Computed values

NdSn4Sb4 [P3m1]
functional: PBEsol
volume: 29.7 Å³/atom

Cs2NiP2 [Cmcm]
functional: r2SCAN+rVV10
computed band gap: 0.64 eV